Within MACE-MPA-0+D3(BJ) (machine-learned potential), Ga2ScN3 (P3m1, trigonal) is found to have a unit-cell volume (Z = 2) of 147.5 Å³.
ZnCsSb (R3m, rhombohedral) was studied in LDA, where its unit-cell volume (hexagonal axes, Z = 3) equals 319.0 Å³.